Compound, Theory, Remark, Result
Ir (111)/anatase-type TiO2 (101), r2SCAN+rVV10, this method failed a lab check: a work of adhesion's change between two substrates, interfacial cleavage energy 0.95 J m-2; work of adhesion (limited to the metal's work of cohesion) 0.95 J m-2; contact angle (CA) 132 degrees
AlGaAs2 (001) [zincblende (100)] covered by ThOS (001), r2SCAN+rVV10, -, work of separation (WoS) 0.994 J m-2; closest atomic contact across the interface 2.57 Å; interfacial dipole -0.202 eV
PbSe (100) covered by LaSe (100), r2SCAN+rVV10, this method failed a lab check: work of separation, work of separation (WoS) 1.05 J m-2
CrCl3 (0001) covered by CdCl2 (0001), r2SCAN+rVV10, -, work of separation (WoS) 0.175 J m-2; closest atomic contact across the interface 3.42 Å; interfacial dipole 0.0132 eV
cubic ZnS (100) covered by CaO2 (001), r2SCAN+rVV10, -, work of separation (WoS) 0.61 J m-2; closest atomic contact across the interface 1.98 Å; interfacial dipole -1.09 eV
MgTe (10-10) covered by AlSb (111)B, r2SCAN+rVV10, -, work of separation (WoS) 0.757 J m-2; closest atomic contact across the interface 2.68 Å; interfacial dipole 0.0663 eV
Cu2CdSnTe4 (001) covered by ErSb (100), r2SCAN+rVV10, this method failed a lab check: work of separation, work of separation (WoS) 1.02 J m-2
MgTe2O5 (001) covered by Ag2O3 (010), r2SCAN+rVV10, -, work of separation (WoS) 1.58 J m-2; closest atomic contact across the interface 1.92 Å; interfacial dipole 1.30 eV
"LaMg3 (110) covered by Mg (10-10), fit 2", r2SCAN+rVV10, -, work of separation (WoS) 1.48 J m-2; closest atomic contact across the interface 2.88 Å; Φ(Mg) − Φ(LaMg3) 0.0159 eV
ZnSiAs2 (101) covered by PtCoO2 (01-12), r2SCAN+rVV10, this method failed a lab check: work of separation, work of separation (WoS) 1.30 J m-2
CaCO3 (10-14) covered by SiS2 (010), r2SCAN+rVV10, -, work of separation (WoS) 0.29 J m-2; closest atomic contact across the interface 2.96 Å; interfacial dipole -0.25 eV
Sn(100) on Nb-ended Nb2AlC(0001) (211 MAX structure), r2SCAN+rVV10, -, interfacial cleavage energy 3.38 J m-2; contact angle (CA) 0 degrees; interfacial distance 2.33 Å
BaSrTi2O6 (100) [perovskite (110)] covered by ZrRu (110), r2SCAN+rVV10, this method failed a lab check: work of separation, work of separation (WoS) 2.27 J m-2
"BaSnO3 (100) covered by CaMg2Bi2 (0001), fit 2", r2SCAN+rVV10, -, work of separation (WoS) 1.97 J m-2; closest atomic contact across the interface 2.07 Å; interfacial dipole 0.274 eV
ThOTe (001) covered by ScS (100), r2SCAN+rVV10, this method failed a lab check: work of separation, work of separation (WoS) 0.559 J m-2
RbTbSe2 (10-14) covered by Zn3Mo2O9 (001), r2SCAN+rVV10, -, work of separation (WoS) 0.63 J m-2; closest atomic contact across the interface 2.26 Å; interfacial dipole 0.42 eV